DFT results

r2SCAN+SOC run on Rh3Sn (space group Pm-3m) finished: density of states within about 0.4 eV of the Fermi level = 0.987 states/eV per atom
r2SCAN meta-GGA run on Sn2RhMg8 (space group Immm) finished: unscreened plasma energy of free electrons = 3.99 eV, least unscreened plasma energy over polarisations = 3.60 eV, lowest plasmon = 12.35 eV, plasmonic quality −ε1/ε2 at 633 nm = 0.07, sunlight absorbed by an opaque piece = 38 %, daylight through a 10 nm film = 12 %